First-principles data

Within HSE06 hybrid DFT, a niobium substitutional on tin paired with a vacant tin site in rutile stannic oxide (remark: Nb_Sn–v_Sn can rearrange into a lower defect) is found to have a net spin moment at charge -2 of 1 Bohr magnetons and a net spin moment at charge -3 of 0 Bohr magnetons.
Within HSE06 hybrid DFT, a lanthanum substitutional on hafnium paired with a magnesium substitutional on hafnium in polar orthorhombic hafnium dioxide [#29] (remark: the host may rearrange around La_Hf–Mg_Hf(+1)) is found to have a net spin moment at charge +1 of 2 Bohr magnetons.
A hafnium substitutional on aluminum paired with a vacant oxygen site in alpha-aluminium oxide [#167] was studied in HSE06 hybrid DFT, where its net spin moment at charge +3 equals 0 Bohr magnetons, its net spin moment at charge +2 equals 1 Bohr magnetons, its net spin moment at charge +1 equals 0 Bohr magnetons, its net spin moment at charge 0 equals 1 Bohr magnetons, its net spin moment at charge -2 equals 1 Bohr magnetons and its net spin moment at charge -3 equals 0 Bohr magnetons.
Within HSE06 hybrid DFT, a magnesium substitutional on zirconium paired with a silicon substitutional on zirconium in monoclinic zirconium oxide [#14] (remark: some electrons of Mg_Zr–Si_Zr(-3) may be the host's own) is found to have a net spin moment at charge -3 of 1 Bohr magnetons.